Mn<sub>6</sub>CoRu [#65] by r²SCAN -> mean Bader basin volume (Mn) 12.5 Å³, mean Bader basin volume (Co) 14.2 Å³, mean Bader basin volume (Ru) 18.6 Å³
MnPd3Cu4 [I4/mmm] by r²SCAN -> mean Bader basin volume (Mn) 11.2 Å³, mean Bader basin volume (Pd) 15.9 Å³, mean Bader basin volume (Cu) 11.7 Å³
LaCuTeSe [#14] by r2SCAN+rVV10 -> mean Bader basin volume (La) 21.6 Å³, mean Bader basin volume (Cu) 14.9 Å³, mean Bader basin volume (Te) 33.9 Å³, mean Bader basin volume (Se) 28.4 Å³
LaNiAu [#14] by r²SCAN -> mean Bader basin volume (La) 21.4 Å³, mean Bader basin volume (Ni) 16.1 Å³, mean Bader basin volume (Au) 24.3 Å³
LaSc<sub>2</sub>Ag<sub>2</sub>Sn<sub>2</sub> [#166] by r²SCAN -> mean Bader basin volume (La) 26.4 Å³, mean Bader basin volume (Sc) 12.8 Å³, mean Bader basin volume (Ag) 24.3 Å³, mean Bader basin volume (Sn) 33.8 Å³
Ni<sub>2</sub>RhGe [#4] by r²SCAN -> mean Bader basin volume (Ni) 10.6 Å³, mean Bader basin volume (Rh) 14.9 Å³, mean Bader basin volume (Ge) 12.2 Å³
CoMn<sub>2</sub>Fe<sub>3</sub>(PO<sub>4</sub>)<sub>6</sub> [#1] by r2SCAN+U -> mean Bader basin volume (Co) 7.8 Å³, mean Bader basin volume (Mn) 9.2 Å³, mean Bader basin volume (Fe) 7.6 Å³, mean Bader basin volume (P) 2.8 Å³, mean Bader basin volume (O) 14.9 Å³
La<sub>2</sub>AuAs<sub>2</sub>O [#12] by r²SCAN -> mean Bader basin volume (La) 20.8 Å³, mean Bader basin volume (Au) 25.8 Å³, mean Bader basin volume (As) 26.5 Å³, mean Bader basin volume (O) 14.3 Å³
Ti<sub>4</sub>Sb<sub>3</sub> [#220] by r²SCAN -> mean Bader basin volume (Ti) 12.4 Å³, mean Bader basin volume (Sb) 29.2 Å³
Ba<sub>4</sub>Rh<sub>2</sub>In<sub>3</sub> [#12] by r²SCAN -> mean Bader basin volume (Ba) 35.4 Å³, mean Bader basin volume (Rh) 27.9 Å³, mean Bader basin volume (In) 34.2 Å³
AlSb2Se2Cl4 [P-1] by r2SCAN+rVV10 -> mean Bader basin volume (Al) 4.5 Å³, mean Bader basin volume (Sb) 26.3 Å³, mean Bader basin volume (Se) 31.4 Å³, mean Bader basin volume (Cl) 33.6 Å³
YIr<sub>2</sub>GeSi [#129] by r²SCAN -> mean Bader basin volume (Y) 14.5 Å³, mean Bader basin volume (Ir) 23.2 Å³, mean Bader basin volume (Ge) 14.4 Å³, mean Bader basin volume (Si) 10.1 Å³
MgCrON [#123] by r²SCAN -> mean Bader basin volume (Mg) 4.2 Å³, mean Bader basin volume (Cr) 8.3 Å³, mean Bader basin volume (O) 10.9 Å³, mean Bader basin volume (N) 13.6 Å³
Sc<sub>4</sub>FeCu<sub>3</sub> [#123] by r²SCAN -> mean Bader basin volume (Sc) 11.6 Å³, mean Bader basin volume (Fe) 22.1 Å³, mean Bader basin volume (Cu) 22.1 Å³
Sc<sub>2</sub>Ir<sub>2</sub>Ga<sub>3</sub>Ge [#8] by r²SCAN -> mean Bader basin volume (Sc) 11.1 Å³, mean Bader basin volume (Ir) 23.6 Å³, mean Bader basin volume (Ga) 15.5 Å³, mean Bader basin volume (Ge) 17.2 Å³
La<sub>4</sub>S<sub>7</sub> [#121] by r²SCAN -> mean Bader basin volume (La) 20.6 Å³, mean Bader basin volume (S) 26.8 Å³